We ran PET-OMat-S (machine-learned potential) on FeCoPtNi (space group Pmmm) and found that its unit cell volume is 49.57 Å³ and its number of formula units Z is 1.